Computed values

Compound & Theory & Valence offset (film less substrate) [eV] & Conduction offset (film less substrate) [eV] \\
\hline
P-3m1 MgI2 (01-11)/Pnma BaH2 (100) junction & r²SCAN+rVV10 with HSE06 band edges & -0.612 & -0.357 \\